- CaCd₂O₃ in Immm, no. 71: DFT (r2SCAN) unit cell volume (12 atoms) 158.6 Å³
- Rh₇Ga in Fm-3m, no. 225: DFT (r2SCAN) unit cell volume (32 atoms) 438.8 Å³, volume per atom 13.71 Å³
- Ni₂GaS₄ in Fd-3m, no. 227: OFR2 unit cell volume 907.7 Å³, number of atoms in the cell 56, volume per atom 16.21 Å³
- Ti₂PdC in P6₃/mmc, no. 194: DFT (r2SCAN) cell volume V 104.6 Å³, number of formula units Z 2
- Tl₂SeBr₆ in I4/m, no. 87: DFT-PBEsol cell volume V (18 atoms) 537.0 Å³
- HfGe₂Si₃N₈ in Cm, no. 8: PET-OMat-S (machine-learned potential) cell volume 278.5 Å³, number of formula units Z 2, volume per atom 9.948 Å³
- BaSrZr2O6 in Amm2: DFT (LDA) unit cell volume 280.5 Å³, number of formula units Z 2
- ScOBr in Pmmn, no. 59: r²SCAN+rVV10 unit cell volume (6 atoms) 120.8 Å³